{"compound": "BaInAlTe4 (barium indium aluminum telluride)", "space_group": "P4/nbm", "method": "HSE06", "calculated minimum direct band gap [eV]": 1.83}